First-principles data

LuCuThS4 [P4_122] by DFT-r2SCAN => volume of the unit cell 665.3 Å³, number of formula units Z 4
BiCl3 (bismuth chloride) [Cmcm] by r²SCAN+D4 => volume of the unit cell (Z = 4) 406.4 Å³
ErIrSn [P-62m] by DFT-r2SCAN => volume of the unit cell 185.3 Å³, number of formula units Z 3
K2Se5 (potassium pentaselenide) [C2/m] by DFT-r2SCAN => volume of the unit cell 408.9 Å³, number of atoms in the cell 14
Ca3Ni4Ge2 [C2/m] by DFT-r2SCAN => volume of the unit cell (18 atoms) 327.8 Å³
La2TiRuO6 [P4/mmm] by DFT-PBEsol => volume of the unit cell (10 atoms) 120.2 Å³, volume per atom 12.02 Å³
Heusler TiPd2Al [Fm-3m] by TM => volume of the unit cell (Z = 4) 237.7 Å³
DyMnSn2 [Pbam] by DFT-r2SCAN => volume of the unit cell 1103 Å³, number of formula units Z 12
B6N3As2P [P31m] by DFT-PBE => volume of the unit cell (Z = 1) 114.3 Å³, volume per atom 9.524 Å³
Gd3Ni2 [Cmcm] by DFT-PBE => volume of the unit cell (Z = 4) 487.4 Å³, volume per atom 24.37 Å³
CdI2 (cadmium iodide) [C2/m] by rVV10 (remark: doubtful: it relaxed to a cell whose proportions differ from the given one's by over 8%) => volume of the unit cell 438.8 Å³, number of atoms in the cell 12
Ag2PtF6 [R-3] by WC => volume of the unit cell (hexagonal axes) 389.2 Å³, number of formula units Z 3